Simulation summary

formula	symmetry	functional	result
half-Heusler BiPtLu	-	PBE0	unit cell volume 289.9 Å³; number of atoms in the cell 12
harmunite (Fe2CaO4)	-	r2SCAN+U	unit cell volume (Z = 4) 298.8 Å³
Mg-Mn-Ga compound Mg2MnGa3	Cmcm, #63	r²SCAN	unit cell volume 406.8 Å³; number of formula units Z 4
Mg5O4F2	P-3m1, #164	vdW-DF3-opt2	unit cell volume (Z = 1) 109.9 Å³